Crystal & Space group & Method & Total spin moment [μB per formula unit] \\
\hline
MgMnSeTe & Pmm2 & WC & 0.00 \\